When LaCeH2Cl4 [P-6m2, No. 187] is calculated with r²SCAN+rVV10, the me* (DOS) is 23 m₀, the effective conduction band density of states (300 K) is 2.8e+21 cm⁻³, the spacing of the two lowest conduction bands in the spin channel of the CBM is 0.00 eV, the mh* (DOS) is 21 m₀, the valence band effective density of states Nv at 300 K is 2.4e+21 cm⁻³ and the energy separation to the next valence band of the same spin is 0.00 eV.
When Pd6PtSi [R-3, No. 148] is calculated with r2SCAN, the bulk modulus B0 is 172 GPa.